First-principles data

YHgPb in I4/mmm, #139
functional: r²SCAN
total magnetic moment per formula unit: 0.00 μ_B

CuTi2O5 in C2/c
functional: r²SCAN+U
magnetic moment per formula unit: 0.00 μB

Eu2NiCuAs2 in Pc, #7
functional: r²SCAN
net moment: 13.35 μB/formula unit

Nb3Rh7 in Cmmm, #65
functional: r²SCAN
total magnetic moment per formula unit: 0.00 μ_B

MgCr4Te8 in R-3m, #166
functional: HSE
remark: another spin order may be lower
net moment: 11.41 μB/formula unit

ThCr2Si2-type GdIr2Si2
functional: MGGAC
magnetic moment per formula unit: 0.00 μB

TiNiAl2 in I4/mmm, #139
functional: GGA-PBEsol
total spin moment per formula unit: 0.22 μB

Fe3SiO in Cmcm
functional: r²SCAN
remark: another spin order may be lower
total magnetic moment: 8.57 μB per formula unit